Calculated properties

With r²SCAN+U, we obtain for RbFePaO5 (C2/c, monoclinic) an electron effective mass mn* (density of states) of 0.98 mₑ, an effective conduction band density of states (300 K) of 2.4e+19 cm^-3, a separation between the lowest conduction band and the next one of the same spin of 0.43 eV, a hole effective mass of 3.7 mₑ, a density of states effective mass of holes of 3.5 mₑ and a NV (300 K) of 1.7e+20 cm^-3.
Calculations on Ba3Sn2P4 (P2_1/c, monoclinic) with r²SCAN+rVV10 yield an electron effective mass mn* (density of states) of 1.4 mₑ, an effective conduction band density of states (300 K) of 4.1e+19 cm^-3, a ΔE to next CB of 0.00 eV, a hole effective mass of 1.5 mₑ, a density of states effective mass of holes of 1.9 mₑ and a NV (300 K) of 6.3e+19 cm^-3.